Simulation summary

1. SrCa(O2)2 in C2: HISS computed electronic band gap at the HISS level 6.19 eV, computed E_g^dir − E_g (HISS) 0.54 eV